Calculated properties

* Pt3Si (Pnma): r2SCAN+rVV10 density of states within about 0.4 eV of the Fermi level 0.292 states/eV per atom
* Ba3Ti2S7 (I4/mmm): DFT-PBEsol density of states within about 0.4 eV of the Fermi level 0.264 states/eV per atom
* BaPtZn3 (I4mm): r2SCAN+SOC density of states within about 0.4 eV of the Fermi level 0.482 states/eV per atom
* manganese diboride (P6/mmm), +2.4% uniaxial strain parallel to [0001]: DFT-r2SCAN density of states within about 0.4 eV of the Fermi level 0.152 states/eV per atom, largest spin moment on one atom 3.088 μB, orbital moment of the most magnetic element 0.004 μB, energy relative to the unstrained cell 4.037 meV/atom, uniaxial stress, positive in tension 6.602 GPa; vs measured: unstrained MnB2 (P6/mmm): ordered moment = 2.6 μB (for Mn, 77 K)
* Ti3GaN2 (P63/mmc): MGGAC density of states within about 0.4 eV of the Fermi level 0.468 states/eV per atom
* Ag8Cu (P-31m): DFT-HSE06 (remark: doubtful) density of states within about 0.4 eV of the Fermi level 0.266 states/eV per atom
* WMo4Si3 (I4/mcm), +1.5% shear strain between [100] and [001]: DFT-r2SCAN density of states within about 0.4 eV of the Fermi level 0.616 states/eV per atom, energy relative to the unstrained cell 1.107 meV/atom, shear stress 1.664 GPa
* Ca3La3Sn4 (Amm2), Zr on the La site (ZrLa) (site 1 of 2), sublattice concentration 1/9: HISS density of states within about 0.4 eV of the Fermi level 0.409 states/eV per atom